Calculated properties

Calculations on CrAs (I41md, No. 109) with DFT-PBEsol yield a volume of the unit cell of 110.7 Å³ and a number of formula units Z of 4.
Calculations on LaIn3 (Pm-3m, No. 221) with r2SCAN+rVV10 yield a volume of the unit cell of 106.3 Å³ and a number of atoms in the cell of 4.
With DFT-PBEsol, we obtain for Ta2Mo4C3N3 (P3m1, No. 156) a volume of the unit cell of 121.8 Å³, a number of atoms in the cell of 12 and a volume per atom of 10.15 Å³.
Calculations on Ga7P3Bi3Sb (R3m) with DFT-PBEsol yield a volume of the unit cell (hexagonal axes, Z = 3) of 1092 Å³.
Calculations on Al3In5Ga2As10 (Pm, No. 6) with DFT-r2SCAN yield a volume of the unit cell of 510.3 Å³ and a number of atoms in the cell of 20.
With DFT-r2SCAN, we obtain for Ca3LaPd2Zn4 (C2, No. 5) a volume of the unit cell of 441.5 Å³, a number of atoms in the cell of 20 and a volume per atom of 22.08 Å³.
Calculations on Y6ZnSi2 (Immm) with DFT-r2SCAN yield a volume of the unit cell (36 atoms) of 932.4 Å³.
Calculations on Ruddlesden–Popper Cs2CdCl4 with DFT-PBE yield a volume of the unit cell (Z = 2) of 496.0 Å³.
Calculations on BeCd3Te2Se2 (Cmm2, No. 35) with LAK yield a volume of the unit cell (16 atoms) of 479.2 Å³.
Calculations on Si3N2O3 (Cmc21) with MACE-MPA-0 (machine-learned potential) yield a volume of the unit cell (Z = 4) of 301.2 Å³ and a volume per atom of 9.412 Å³.
With r2SCANh, we obtain for Li3BiS4 (I-42m) a volume of the unit cell of 357.6 Å³ and a number of atoms in the cell of 16.
With LAK, we obtain for PrLuSe3 (Cmcm, No. 63) a volume of the unit cell of 548.2 Å³ and a number of formula units Z of 4.
With rev-vdW-DF2, we obtain for In4S2Se3Te (Pm) a volume of the unit cell (10 atoms) of 268.8 Å³.
Calculations on Hf2MoCN2 (Imm2, No. 44) with DFT-PBE yield a volume of the unit cell of 137.7 Å³, a number of formula units Z of 2 and a volume per atom of 11.47 Å³.
With DFT (LDA), we obtain for Cd4Se2STe (Pm, No. 6) a volume of the unit cell of 219.7 Å³ and a number of atoms in the cell of 8.
Calculations on Mg2SnO3 (P-3m1, No. 164) with MACE-MPA-0 (machine-learned potential) yield a volume of the unit cell of 69.96 Å³, a number of atoms in the cell of 6 and a volume per atom of 11.66 Å³.